| Compound | Symmetry | Theory | Remark | Result |
|---|---|---|---|---|
| monoclinic strontium peroxide (SrO2) | C2/c | PBEsol | - | conventional cell volume 176.9 Å³; number of formula units Z 4; volume per atom 14.74 Å³ |
| rhombohedral ScTiN2 | R-3m | r²SCAN+rVV10 | - | volume of the unit cell (hexagonal axes, 12 atoms) 122.9 Å³ |
| ScWC2 | P63/mmc | r2SCAN | - | cell volume V (Z = 6) 266.2 Å³ |
| rhombohedral Mg4S2SeTe | R3m | PET-MAD-S 1.6 (machine-learned potential) | - | volume of the conventional unit cell (hexagonal axes, 24 atoms) 625.7 Å³; volume per atom 26.07 Å³ |
| tetragonal SnSiO4 | I-4 | PBEsol | - | unit cell volume 212.9 Å³; number of atoms in the cell 12 |
| Ca2TaMoO6 | C2/m | r²SCAN+U | - | unit-cell volume (20 atoms) 248.0 Å³ |
| tetragonal LaSi2NbO8 | I-4m2 | PBEsol | - | unit cell volume (Z = 2) 283.0 Å³ |
| Ga2BP2Sb | P3m1 | PBE | - | cell volume V (6 atoms) 122.4 Å³ |
| hcp ruthenium | P63/mmc | EAM (force field) | - | volume of the conventional unit cell (2 atoms) 27.16 Å³ |
| Ga2AlInP4 | Cm | LDA | - | unit cell volume 340.4 Å³; number of formula units Z 2; volume per atom 21.27 Å³ |
| tetragonal CdHgS2 | P-4m2 | BLYP | - | unit cell volume 113.3 Å³; number of formula units Z 1 |
| tetragonal PtNi2 | I4/mmm | MEAM (force field) | doubtful: it relaxed to a cell whose proportions differ from the given one's by over 8% | unit cell volume 74.93 Å³; number of atoms in the cell 6 |
| CuPt7 | Fm-3m | GFN1-xTB (tight binding) | - | conventional cell volume 537.6 Å³; number of formula units Z 4 |
| rock-salt gallium arsenide | Fm-3m | PBE | - | cell volume 156.8 Å³; number of formula units Z 4 |
| cubic Pt2HfGa | Fm-3m | r2SCAN | - | unit cell volume 265.3 Å³; number of atoms in the cell 16 |
| tetragonal strontium hydride iodide (SrHI) | P4/nmm | r2SCAN | - | volume of the unit cell (6 atoms) 164.2 Å³ |